Computed values

With r2SCAN+U+rVV10, we obtain for Br7FeTe [No. 1] an effective mass of holes at an angle of 20° to [110] of 2.3 m₀, an effective mass of holes at an angle of 4° to [1−10] of 4.6 m₀ and a m*h,∥c of 10 m₀. With DFT-r2SCAN, we obtain for Ce2Pt3ZnSi4 (cerium platinum zinc silicide) [No. 115] a magnitude of ms(Ce) with SOC of 0.83 μ_B.